First-principles data

compound, space group, system, experimental value, functional, remark, result
RhCu2Al4, Cmmm, -, -, r²SCAN, -, energy above hull 0.0 meV/atom; cohesive energy 4.48 eV/atom; states at Fermi level 0.24 per eV per atom; unenhanced Sommerfeld coefficient 3.92 mJ/(mol K²); density 5.63 g/cm³
Zr3VS2Se6, P3m1, -, -, PBEsol+DMFT, -, electronic heat capacity coefficient γ 71.96 mJ/(mol K²)
Zr3Fe, P4/mmm, -, -, PBEsol+DMFT, -, electronic heat capacity coefficient γ 14.320 mJ/(mol K²)
Ca5Bi3O, I4/mcm, -, -, r²SCAN+rVV10, -, energy above hull 19 meV/atom; cohesive energy 3.95 eV/atom; states at Fermi level 0.31 per eV per atom; unenhanced Sommerfeld coefficient 6.57 mJ/(mol K²); density 5.54 g/cm³; formation energy with spin-orbit coupling -1.545 eV/atom
CoSeI, Pmmn, -, -, r²SCAN+rVV10, -, energy above hull 70 meV/atom; cohesive energy 3.29 eV/atom; states at Fermi level 0.27 per eV per atom; unenhanced Sommerfeld coefficient 1.95 mJ/(mol K²); density 6.12 g/cm³; formation energy with spin-orbit coupling -0.237 eV/atom
Mg2PtGa6, C2/m, -, -, r²SCAN, -, energy above hull 85 meV/atom; cohesive energy 3.15 eV/atom; states at Fermi level 0.31 per eV per atom; unenhanced Sommerfeld coefficient 6.57 mJ/(mol K²); density 6.99 g/cm³; formation energy with spin-orbit coupling -0.246 eV/atom
Sc2ZrNi9, R-3m, -, -, r²SCAN, -, energy above hull 12 meV/atom; cohesive energy 5.04 eV/atom; states at Fermi level 0.85 per eV per atom; unenhanced Sommerfeld coefficient 24.0 mJ/(mol K²); density 7.62 g/cm³
Y3Rh2Sn3, Cmcm, -, -, r²SCAN, -, energy above hull 5 meV/atom; cohesive energy 5.05 eV/atom; states at Fermi level 0.53 per eV per atom; unenhanced Sommerfeld coefficient 10.00 mJ/(mol K²); density 7.46 g/cm³; formation energy with spin-orbit coupling -0.922 eV/atom
WRe8C, Pmn2_1, -, -, "r²SCAN, quasi-harmonic to first order, at constant pressure, with the electrons' part, if any", -, heat capacity at constant pressure at 300 K by r2SCAN 234 J/(mol K)
V4Co3Ru, Im-3m, -, -, PBEsol+DMFT, -, electronic heat capacity coefficient γ 121.12 mJ/(mol K²)
MgPd3, P63/mmc, -, -, r²SCAN, -, energy above hull 21 meV/atom; cohesive energy 3.95 eV/atom; states at Fermi level 1.14 per eV per atom; unenhanced Sommerfeld coefficient 10.72 mJ/(mol K²); density 9.35 g/cm³
Zr3C2Sb, P6_3/mmc, -, -, r²SCAN, -, energy above hull 0.0 meV/atom; cohesive energy 6.76 eV/atom; states at Fermi level 0.36 per eV per atom; unenhanced Sommerfeld coefficient 5.10 mJ/(mol K²); density 7.11 g/cm³; formation energy with spin-orbit coupling -0.953 eV/atom
SrAuGe, P-6m2, -, -, r²SCAN, -, energy above hull 5 meV/atom; cohesive energy 3.78 eV/atom; states at Fermi level 0.48 per eV per atom; unenhanced Sommerfeld coefficient 3.36 mJ/(mol K²); density 7.82 g/cm³; formation energy with spin-orbit coupling -0.764 eV/atom
RhSn2, Cmce, -, RhSn2 (CoGe2 type): density = 9.39 g/cm³ (low-temperature form), r²SCAN, -, energy above hull 0.0 meV/atom; cohesive energy 4.39 eV/atom; states at Fermi level 0.29 per eV per atom; unenhanced Sommerfeld coefficient 2.07 mJ/(mol K²); density 9.19 g/cm³; formation energy with spin-orbit coupling -0.398 eV/atom
VCrIr3Ni3, P-6m2, -, -, PBEsol+DMFT, -, electronic heat capacity coefficient γ 37.056 mJ/(mol K²)
YTiPt, P4/nmm, on the lattice of YScPt, -, PBEsol+DMFT, -, electronic heat capacity coefficient γ 9.048 mJ/(mol K²)
ZrRh2IrB, P4/mmm, -, -, r²SCAN, -, energy above hull 81 meV/atom; cohesive energy 6.74 eV/atom; states at Fermi level 0.03 per eV per atom; unenhanced Sommerfeld coefficient 0.35 mJ/(mol K²); density 11.84 g/cm³; formation energy with spin-orbit coupling -0.751 eV/atom
ScNbP2, P4/mmm, -, -, PBEsol+DMFT, -, electronic heat capacity coefficient γ 5.776 mJ/(mol K²)
HfZn4, Imma, -, -, r²SCAN, -, energy above hull 34 meV/atom; cohesive energy 2.63 eV/atom; states at Fermi level 0.41 per eV per atom; unenhanced Sommerfeld coefficient 4.90 mJ/(mol K²); density 9.37 g/cm³; formation energy with spin-orbit coupling -0.179 eV/atom
amorphous As17Sb13Se70, -, -, -, r²SCAN+rVV10, a learned potential made the glass, vibrational entropy at 300 K 5.23 k_B per atom; zero-point energy 24.1 meV/atom
MnTi3Te6, R-3, -, -, r²SCAN, -, energy above hull 12 meV/atom; cohesive energy 3.88 eV/atom; states at Fermi level 0.49 per eV per atom; unenhanced Sommerfeld coefficient 11.5 mJ/(mol K²); density 6.09 g/cm³; formation energy with spin-orbit coupling -0.783 eV/atom
NaAc3S4, Pm-3m, -, -, r²SCAN+rVV10, -, energy above hull 0.0 meV/atom; cohesive energy 5.35 eV/atom; states at Fermi level 0.25 per eV per atom; unenhanced Sommerfeld coefficient 4.64 mJ/(mol K²); density 6.30 g/cm³; formation energy with spin-orbit coupling -2.225 eV/atom
LaIrPdAs2, P4/nmm, -, -, r²SCAN, -, energy above hull 0.0 meV/atom; cohesive energy 5.20 eV/atom; states at Fermi level 0.38 per eV per atom; unenhanced Sommerfeld coefficient 4.50 mJ/(mol K²); density 10.13 g/cm³; formation energy with spin-orbit coupling -1.014 eV/atom
WCrIr6, P4/mmm, -, -, r²SCAN, -, energy above hull 2 meV/atom; cohesive energy 7.08 eV/atom; states at Fermi level 0.55 per eV per atom; unenhanced Sommerfeld coefficient 10.32 mJ/(mol K²); density 20.32 g/cm³; formation energy with spin-orbit coupling -0.303 eV/atom